DFT results

* trigonal AgAs4Ca2Zn3 (P-3m1, no. 164): r2SCAN unit cell volume 423.6 Å³, number of atoms in the cell 20
* monoclinic Ge2MoSi2W (Cm, no. 8): r2SCAN unit cell volume 341.2 Å³, number of formula units Z 4, volume per atom 14.22 Å³
* warwickite BGaMgO4: r2SCAN unit cell volume 262.4 Å³, number of atoms in the cell 28
* orthorhombic Fe2MoO6 (Pbcn, no. 60): r2SCAN unit cell volume (Z = 4) 381.2 Å³, volume per atom 10.59 Å³